Calculated properties

crystal  symmetry  system  functional  remark  result
Hf3Sn  Pm-3m  -  r2SCAN  -  Hf 5d orbital occupancy per atom 3.1; DOS-weighted average of E − EF over occupied Hf 5d states -1.81 eV; Sn 5s orbital occupancy per atom 1.2; DOS-weighted average of E − EF over occupied Sn 5s states -8.52 eV; Sn 5p orbital occupancy per atom 3.0; DOS-weighted average of E − EF over occupied Sn 5p states -3.37 eV
Ag2MnInSe4  I-4  at 300 K  r²SCAN+rVV10  metallic, and in good metals electrons carry most of the heat; the lattice part leaves out scattering by electrons, so may be too high  κ_lat (a axis) 0.90 W m⁻¹ K⁻¹; b-direction phonon thermal conductivity kph 0.90 W m⁻¹ K⁻¹; lattice thermal conductivity along [001] 0.91 W m⁻¹ K⁻¹
Zr4BTe4  No. 12  -  r2SCAN  -  N_4d(EF) of Zr in states/(eV·Zr atom) 0.52; N_2p(EF) of B in states/(eV·B atom) 0.046; N_5s(EF) of Te in states/(eV·Te atom) 0.002; N_5p(EF) of Te in states/(eV·Te atom) 0.085
CaIr2GaSi (calcium iridium gallium silicide)  No. 129  -  r2SCAN  -  DOS(EF) (with SOC) 0.31 per eV per atom